Simulation summary

Formula & Symmetry & experiment & Method & Remark & Result \\
\hline
TiS2 (titanium disulfide) & R-3m & - & r2SCAN+rVV10 & has imaginary modes; may be too low, without LO-TO splitting & highest phonon frequency 403 cm-1 \\
ordered AuTe0.5S0.5 & Cm & - & r2SCAN+rVV10 & may be too low, without LO-TO splitting & highest phonon frequency 321 cm-1 \\
Rb2MoS4 (rubidium tetrathiomolybdate) & Pnma & - & r2SCAN+rVV10 & - & highest phonon frequency 514 cm-1; highest longitudinal phonon frequency at gamma 514 cm-1; mean phonon frequency 178 cm-1; Debye temperature of the mean phonon frequency 341 K; widest phonon gap 260 cm-1; zero point energy 33.1 meV/atom \\
CaLaAsSe & R3m & - & r2SCAN+rVV10 & - & highest phonon frequency 249 cm-1; highest longitudinal phonon frequency at gamma 248 cm-1; mean phonon frequency 137 cm-1; Debye temperature of the mean phonon frequency 263 K; widest phonon gap 0 cm-1; zero point energy 25.5 meV/atom \\
Ag2CdSnTe3S & Cm & - & r2SCAN+rVV10 & may be too low, without LO-TO splitting & highest phonon frequency 309 cm-1 \\
K3GdF6 & P21/c & - & DFT-r2SCAN & - & highest phonon frequency 461 cm-1 \\
NaSrCrF6 & P21/c & - & r2SCAN+U & - & highest phonon frequency 624 cm-1; mean phonon frequency 265 cm-1; Debye temperature of the mean phonon frequency 508 K; widest phonon gap 84 cm-1; zero point energy 49.3 meV/atom; isochoric specific heat at 298 K 0.690 J/(g K) \\
ZnS (zinc sulfide) & P63mc & ZnS (phase not stated): zone-centre LO phonon 43.6 meV, or 352 cm⁻¹, Debye temperature 315 K (calorimetric, limit T to 0 K) & DFT-r2SCAN & - & highest phonon frequency 343 cm-1; highest longitudinal phonon frequency at gamma 343 cm-1; mean phonon frequency 213 cm-1; Debye temperature of the mean phonon frequency 409 K; widest phonon gap 62 cm-1; zero point energy 39.7 meV/atom \\
Sr4GeN4 & P21/c & - & DFT-r2SCAN & - & highest phonon frequency 640 cm-1; highest longitudinal phonon frequency at gamma 640 cm-1; mean phonon frequency 265 cm-1; Debye temperature of the mean phonon frequency 508 K; widest phonon gap 27 cm-1; zero point energy 49.2 meV/atom \\
Zr(AsO4)F & C2/m & - & DFT-r2SCAN & - & highest phonon frequency 1046 cm-1; highest longitudinal phonon frequency at gamma 1046 cm-1; mean phonon frequency 394 cm-1; Debye temperature of the mean phonon frequency 756 K; widest phonon gap 158 cm-1; zero point energy 73.3 meV/atom \\
K2O2 (potassium peroxide) & Cmce & - & DFT-r2SCAN & - & highest phonon frequency 841 cm-1; mean phonon frequency 235 cm-1; Debye temperature of the mean phonon frequency 451 K; widest phonon gap 503 cm-1; zero point energy 43.7 meV/atom; isochoric specific heat at 298 K 0.796 J/(g K) \\
SrCaCu2O4 & I4/mmm & - & DFT-r2SCAN & has imaginary modes; may be too low, without LO-TO splitting & highest phonon frequency 588 cm-1 \\
Ba2CuZnO2Se2 & P3m1 & - & DFT-r2SCAN & - & highest phonon frequency 570 cm-1; mean phonon frequency 175 cm-1; Debye temperature of the mean phonon frequency 336 K; widest phonon gap 77 cm-1; zero point energy 32.6 meV/atom; isochoric specific heat at 298 K 0.310 J/(g K) \\
Sr2CuO2Br2 & I4/mmm & - & r2SCAN+rVV10 & - & highest phonon frequency 539 cm-1; highest longitudinal phonon frequency at gamma 538 cm-1; mean phonon frequency 200 cm-1; Debye temperature of the mean phonon frequency 384 K; widest phonon gap 0 cm-1; zero point energy 37.2 meV/atom \\
BeCN2 & I-42d & - & DFT-r2SCAN & - & highest phonon frequency 2295 cm-1; highest longitudinal phonon frequency at gamma 2295 cm-1; mean phonon frequency 696 cm-1; Debye temperature of the mean phonon frequency 1336 K; widest phonon gap 732 cm-1; zero point energy 129.5 meV/atom \\
KLiHfF6 & P-31c & - & DFT-r2SCAN & - & highest phonon frequency 594 cm-1; mean phonon frequency 255 cm-1; Debye temperature of the mean phonon frequency 490 K; widest phonon gap 67 cm-1; zero point energy 47.5 meV/atom; isochoric specific heat at 298 K 0.567 J/(g K) \\